Task: estimate the r2SCAN meta-GGA result for B2 Fe2 Tm1 in I4/mmm, #139.
Answer: formation energy -0.4 eV per atom

Q: What does r2SCAN meta-GGA give for C4 Hf6 Sn3 in R3m, #160?
A: The formation energy is -0.8 eV per atom.

Task: estimate the r2SCAN+rVV10 result for Sb3 Se2 Te2 in C2/m, #12.
Answer: formation energy -0.1 eV per atom

Q: What does r2SCAN+rVV10 give for wurtz-stannite Ag$_2$CdSiS$_4$?
A: The formation energy is -0.6 eV per atom.